With DFT (r2SCAN), we obtain for monoclinic Cu4CdSi2S7 [Cc] a net spin moment of 0.00 μB/atom. With DFT (r2SCAN), we obtain for ErSi [Cmcm] a reflectivity (450 nm) of 45 %, a reflectivity (550 nm) of 42 %, a reflectivity (633 nm) of 41 % and a reflectivity (650 nm) of 40 %. Calculations on fcc yttrium with DFT (r2SCAN) yield an ωp of 4.14 eV, a Fermi velocity vF (rms) of 3.63 ×10⁵ m/s and a resistivity–mean free path product (ρλ) of 10.6 ×10⁻¹⁶ Ω m². Calculations on O_Br in trigonal Nb3SBr7 [P3m1] (Wyckoff 3d, x = 0.83, y = 0.17, z = 0.73) with r²SCAN+rVV10 with HSE06 band edges yield a PL FWHM (300 K, hole capture, initial charge -1) of 0.32 eV. Calculations on tetragonal Pd4Ag3Al [I4/mmm] with DFT (r2SCAN) yield a Bader partial charge averaged over Pd sites of -0.48 e, a Bader partial charge averaged over Ag sites of 0.06 e and a Bader partial charge averaged over Al sites of 1.72 e. With r²SCAN+U, we obtain for WO2 [Fm-3m] a conduction-band effective mass of 1.10 mₑ. With r²SCAN+U, we obtain for cubic spinel cadmium chromite (T = 300 K) a frequency at 50% cumulative lattice thermal conductivity for 100 nm grains of 178 cm^-1 and a frequency at 90% cumulative lattice thermal conductivity for 100 nm grains of 310 cm^-1. With r²SCAN+rVV10 with HSE06 band edges, we obtain for In_Cd in monoclinic Cd3Te2Se [Cc] (4a site at (0.0, 0.24, 0.52)) an ε(+/0) − Ev of 1.46 eV and an Ec − ε(+/0) of 0.01 eV. Calculations on skutterudite iridium triphosphide with DFT (r2SCAN) yield a mean optical dielectric constant of 12.78. With DFT (r2SCAN), we obtain for monoclinic CaN [C2/m] (T = 600 K) a phononic part of the thermal conductivity of 3.3 W m⁻¹ K⁻¹, an isotopically pure lattice thermal conductivity of 3.3 W m⁻¹ K⁻¹, a phonon thermal conductivity κph in grains of size 100 nm of 2.8 W m⁻¹ K⁻¹, a thermal diffusivity α (lattice only) of 1.5 mm²/s and a constant-volume volumetric heat capacity ρc_v of 2.21 MJ/(m³ K). With r²SCAN+rVV10, we obtain for triclinic C16H26Cl2N2O16 [P-1] a C 2p orbital occupancy per atom of 2.6, a carbon 2p band centre (filled states only, valence band top at zero) of -5.59 eV, a H 1s orbital occupancy per atom of 0.6, a hydrogen 1s band centre (filled states only, valence band top at zero) of -6.01 eV, an O 2p orbital occupancy per atom of 4.6 and an oxygen 2p band centre (filled states only, valence band top at zero) of -4.03 eV. Calculations on hexagonal SrCuP [P6_3/mmc] with DFT (r2SCAN) (remark: without LO-TO splitting) yield a highest-frequency Γ mode without LO–TO splitting of 263 cm^-1. With DFT (PBEsol), we obtain for rhombohedral trinickel boride [R-3c] a modulus of elasticity in shear of 57 GPa and a tensile modulus of 157 GPa. With HSE06, on the structure from r²SCAN, we obtain for orthorhombic Er3O4Cl [Cmcm] an ε∞ (HSE06) of 3.42. With DFT (r2SCAN), we obtain for Ni as a dilute alloying solute in tetragonal Mg2Pt [I4/mcm] (remark: it replaces Pt) an enthalpy of solution at saturation of 0.24 eV and a volume change of -5.9 Å³ per solute atom. With SCAN+rVV10, we obtain for rhombohedral Mn3Si2 [R-3m] a near-Fermi-level density of states (DOS, window half-width ≈ 0.2 eV) of 0.555 states/eV per atom, a spin polarization P close to the Fermi level of 10.63 % and a highest spin moment of any atom of 1.836 Bohr magnetons. Calculations on monoclinic Li2YScSe3S [Pm] with DFT (r2SCAN) yield a computed band gap of 1.79 eV. With HISS, we obtain for V4ZnAlC2 [P-6m2] a volume per atom of 11.5 Å³ per atom. Calculations on monoclinic CaTi2O5 [C2] with DFT (r2SCAN) (remark: signs depend on the cell's orientation) yield a second harmonic generation (SHG) coefficient d22 of -11.4 pm/V, a second harmonic generation (SHG) coefficient d16 of -1.54 pm/V, a second harmonic generation (SHG) coefficient d23 of -1.24 pm/V and a second harmonic generation (SHG) coefficient d14 of 0.13 pm/V. Calculations on monoclinic Cu2HgGeTeS3 [Cm] with DFT (r2SCAN) yield a S a-axis RMS displacement at 298 K of 0.100 Å, a u_rms(S) along b at 298 K of 0.105 Å and a 298 K rms displacement ⟨u_c²⟩^(1/2) of sulfur atoms of 0.102 Å. With DFT (r2SCAN), we obtain for tetragonal Fe2Rh4InGa [P4/mmm] a volume per atom of 14.2 Å³ per atom. Calculations on cubic CaCu3Ir4O12 [Im-3] with DFT (r2SCAN) yield a C11 of 383 GPa, a C12 of 172 GPa and a C44 of 63.1 GPa. With r²SCAN+rVV10, we obtain for BaSrBr4 [R-3m] an electron DOS effective mass of 0.65 mₑ, a Nc at 300 K of 1.3e+19 cm^-3, a spacing of the two lowest CBs of 0.47 eV, a hole effective mass of 1.0 mₑ, a hole DOS effective mass of 3.4 mₑ and an effective density of states in the valence band at 300 K of 1.5e+20 cm^-3. With DFT (r2SCAN), we obtain for L12 CoNi3 [Pm-3m] a volume per atom of 10.7 Å³ per atom.